Ca₂CrRuO₆ (No. 12) by r2SCAN+U -> elastic stiffness C46 -23.0 GPa
BaCaZnBi<sub>2</sub> (Cmc2<sub>1</sub>) by r2SCAN+rVV10 and r2SCAN -> elastic stiffness C44 14.0 GPa, elastic stiffness C55 24.1 GPa, elastic stiffness C66 38.4 GPa